| formula | symmetry | case | functional | remark | result |
|---|---|---|---|---|---|
| CsCl-type cobalt monoaluminide | - | +3.6% shear, axes [110] and [001] | TM | - | N(E) within ~0.2 eV of EF 0.423 states/eV per atom; average electron speed at the Fermi level 3.057 10⁵ m/s; strain energy 7.335 meV per atom; shear component of the stress tensor 5.934 GPa |
| LaSc₃Si₃ | No. 9 | - | r²SCAN | - | E_hull (compound itself excluded from the hull) 50 meV per atom; energy of cohesion 5.07 eV/atom; DOS at EF 0.79 per eV per atom |
| a-Ge₆Sn₈Te₈₆ | - | - | r²SCAN+rVV10 | a learned potential made the glass | ρ 5.744 g/cc; elastic modulus 20.643 GPa; CN_avg 2.580; average bond distance 2.858 Å; formation energy 0.057 eV/atom |
| CaAl₂Ge₂O₈ | No. 147 | - | PBEsol+D3 | - | electron band mass 0.44 m_0 |
| La2PdSi3 | Imm2 | - | r²SCAN | - | EFG Vzz (Pd) 18.1 ×10²¹ V/m²; EFG asymmetry parameter η at the Pd site 0.09; abs(CQ) for Pd 290 MHz; highest nuclear quadrupole resonance frequency of palladium 86.7 MHz |
| AgCuSb₂Se₄ | No. 5 | - | r²SCAN+rVV10 | may be too low, without LO-TO splitting | largest phonon frequency in the Brillouin zone 203 cm^-1 |
| Zr₂SnSb₃ | No. 115 | - | r²SCAN | - | DOS(EF) (with SOC) 0.31 per eV per atom |
| MoFe₂Rh₅ | No. 139 | - | r²SCAN | - | plasma energy 3.48 eV; rms band velocity at the Fermi level 3.21 ×10⁵ m/s; interconnect figure of merit ρλ 15.5 ×10⁻¹⁶ Ω m²; minimum plasma frequency 2.05 eV; largest principal value of ωp 4.01 eV; ρ0λ along the best axis 11.7 ×10⁻¹⁶ Ω m² |
| Zn₂SiO₄ (zinc orthosilicate) | No. 121 | p-type carriers | HSE06 + spin-orbit coupling | - | S at carrier concentration 1e+18 cm⁻³ and T = 900 K 808 μV/K; S at carrier concentration 1e+19 cm⁻³ and T = 900 K 609 μV/K; S at carrier concentration 1e+20 cm⁻³ and T = 900 K 412 μV/K; S at carrier concentration 1e+21 cm⁻³ and T = 900 K 226 μV/K |
| MnPaPu₂O₈ | No. 2 | - | HSE | - | calculated energy gap 2.72 eV |
| Sr₃Ni₂O₆ | No. 167 | - | r²SCAN+U | - | elastic shear modulus 72 GPa; Young's modulus E 183 GPa |
| Zr2AuAl2 | C2/m | Ga substituting for Au, 1 in 6 | HISS | - | N(E) within ~0.4 eV of EF 0.389 states/eV per atom |
| RbCr(SO₄)₂ | No. 147 | - | r²SCAN+U | - | E_hull 0.0 meV per atom; mass density 3.27 g/cc |
| ordered Ga₀.₅Al₁.₅PBi | No. 160 | (0001) biaxial strain, ε = -1.5% | SG4 | - | frequency of the lowest Γ-point optical mode (negative values denote imaginary frequencies) 19.84 cm^-1 |
| CsAuTe₂Se | No. 15 | - | r²SCAN+rVV10 | - | mass density 6.19 g/cc; E_hull (compound itself excluded from the hull) 53 meV per atom; energy of cohesion 2.97 eV/atom |
| CaNi₄Sn | No. 216 | - | r²SCAN | - | electron occupation of the 3d subshell per nickel atom 8.9; normalized first moment of the occupied Ni 3d projected density of states about EF -1.75 eV; electron occupation of the 5s subshell per tin atom 1.6; normalized first moment of the occupied Sn 5s projected density of states about EF -8.15 eV; electron occupation of the 5p subshell per tin atom 3.1; normalized first moment of the occupied Sn 5p projected density of states about EF -3.86 eV |
| CsAlMo₂O₈ (caesium aluminium molybdate) | No. 164 | conduction electrons | HSE06 + spin-orbit coupling | - | maximum PF/τ at 300 K 15 ×10¹⁰ W/(m K² s); maximum PF/τ at 600 K 19 ×10¹⁰ W/(m K² s); maximum PF/τ at 900 K 18 ×10¹⁰ W/(m K² s) |
| SrMg₃GeN₄ | No. 88 | - | r²SCAN | - | E_hull 0.0 meV per atom; energy of cohesion 4.23 eV/atom; mass density 4.09 g/cc |
| ordered AlP₀.₆As₀.₂Sb₀.₂ | No. 160 | - | MS1 | - | electron band mass 0.34 m_0 |
| AcCl₃ (actinium(III) chloride) | No. 176 | (123̄0) facet, outermost layer Cl, subsurface Cl, Ac and 2 Cl, from the bulk band edges | r²SCAN+rVV10 | - | surface ionisation energy 8.16 eV |
| TlLaZnTe₃ | No. 63 | - | r²SCAN+rVV10 | - | electron occupation of the 6s subshell per thallium atom 1.9; occupied Tl 6s band center relative to the valence band maximum -4.62 eV; electron occupation of the 6p subshell per thallium atom 1.1; electron occupation of the 5d subshell per lanthanum atom 1.9; electron occupation of the 4f subshell per lanthanum atom 0.2; occupied La 4f band center relative to the valence band maximum -1.03 eV |
| LaGdZn₂Sb₂O₂ | No. 99 | - | HSE | - | calculated energy gap 0.78 eV |
| CoCu | No. 156 | - | r²SCAN | - | electron occupation of the 3d subshell per cobalt atom 7.8; normalized first moment of the occupied Co 3d projected density of states about EF -2.81 eV; electron occupation of the 3d subshell per copper atom 9.8; normalized first moment of the occupied Cu 3d projected density of states about EF -3.08 eV |
| Sr3In2Al2 | Immm | - | r²SCAN | - | resistivity × MFP, worst axis 75.1 ×10⁻¹⁶ Ω m² |
| Rb₂KRhF₆ | No. 225 | p-type carriers | HSE06 + spin-orbit coupling | The holes are so heavy that they may hop rather than move in bands, which the calculation assumes | S at carrier concentration 1e+18 cm⁻³ and T = 300 K 820 μV/K; S at carrier concentration 1e+19 cm⁻³ and T = 300 K 621 μV/K; S at carrier concentration 1e+20 cm⁻³ and T = 300 K 422 μV/K; S at carrier concentration 1e+21 cm⁻³ and T = 300 K 218 μV/K |
| KRhHF₆ | No. 1 | - | r²SCAN | - | electron DOS effective mass 19 m_0; conduction band effective density of states Nc at 300 K 2.1e+21 per cm³; CB1–CB2 separation within the CBM spin channel 2.04 eV; opposite-spin CB edge relative to the overall CB minimum 1.73 eV; valence band DOS mass 20 m_0; effective density of states for holes at T = 300 K 2.3e+21 per cm³ |
| Sr₂AgAuO₄ | No. 12 | (110) facet, outermost layer half a plane of SrAg, subsurface O, from the bulk band edges | r²SCAN | - | surface ionisation energy 2.65 eV |
| CaSc2HfS6 | R3 | - | r²SCAN | signs depend on the cell's orientation | electronic part of the linear electro-optic coefficient r11 -0.89 pm/V; electronic part of the linear electro-optic coefficient r51 -0.71 pm/V; electronic part of the linear electro-optic coefficient r13 -0.72 pm/V; electronic part of the linear electro-optic coefficient r22 -0.18 pm/V; electronic part of the linear electro-optic coefficient r41 0.00 pm/V; electronic part of the linear electro-optic coefficient r33 -0.13 pm/V |
| SrNiH₃ | No. 194 | (112̄0) facet, spin polarisation off | r²SCAN | - | surface energy 0.82 J/m2 |
| Si₇C | No. 215 | - | HSE | - | calculated direct band gap 0.56 eV; mass density 2.52 g/cc; E_hull (compound itself excluded from the hull) 265 meV per atom |
| mackinawite (iron monosulfide) | No. 129 | - | r²SCAN+rVV10 | - | electron band mass 1.50 m_0 |
| La₂Ni₃RhAs₄ | No. 115 | - | r²SCAN | - | elastic shear modulus 56.1 GPa; Young's modulus E 146 GPa; Poisson coefficient 0.30; mass density 8.15 g/cc; bulk modulus 125 GPa; AU 0.36 |